DFT results

Mn3Co4Si (I4/mmm) by r2SCAN+DMFT at 600 K with a fixed double counting → magnetic-ion contribution to the states at the poorer edge of the DMFT gap (0 if there is no gap or a wide band sets it) 0.00 %, DMFT average long-lived local moment per Mn atom 3.21 μB
Fe<sub>4</sub>CoNi<sub>3</sub> (Im-3m), double counting: fixed, bands: r2scan, kelvin: 600 by r2SCAN+DMFT at 600 K with a fixed double counting → magnetic-ion contribution to the states at the poorer edge of the DMFT gap (0 if there is no gap or a wide band sets it) 0.00 %, DMFT average long-lived local moment per Fe atom 2.40 μB